According to hybrid DFT (HSE06), monoclinic Sr2FeAs2O6 [#12] has a calculated band gap of 3.26 eV.
At the DFT (r2SCAN) level, Zr2VTe4 [P-1] shows a calculated band gap of 0.00 eV.
At the hybrid DFT (HSE06) level, hexagonal Gd3(SeO3)4F [#186] shows a calculated band gap of 5.55 eV.
At the hybrid DFT (HSE06) level, PdPS [Pca21] shows a calculated band gap of 0.00 eV. As measured, PdPS (Pbcn) has an optical gap of 1.38 eV (single crystal, 298 K, optical transmission).